Simulation summary

Calculations on a (0001)-oriented alpha-Co surface (P63/mmc) (4.0 Å film) with LDA yield a workfunction of 3.83 eV. Experiment gives the (0001) surface of Co (P63/mmc) a work function of 5.2 eV (single crystal, (0001) face, angle-resolved photoemission).

With PBE, we obtain for the (001) surface of ThReSi (P4/nmm) a workfunction of 2.51 eV.

With PBE, we obtain for the (10-10) surface of MgAg (R-3m) (6.0 Å film) a workfunction of 3.39 eV.

Calculations on a (001)-oriented OPPa surface (P4/nmm) with r²SCAN yield a workfunction of 5.58 eV.

With rev-vdW-DF2, we obtain for the (100) surface of PtPdSi2 (Pmn21) (5.3 Å film) a workfunction of 4.89 eV.

Calculations on the (110) surface of CsCl-type LaIn (Pm-3m) with r²SCAN yield a workfunction of 2.97 eV.

With r²SCAN+rVV10, we obtain for a (110)-oriented BiLiRh surface (F-43m) a workfunction of 3.87 eV.

With PBEsol, we obtain for a (110)-oriented BeCuIrLi surface (F-43m) (7.8 Å film) a workfunction of 3.63 eV.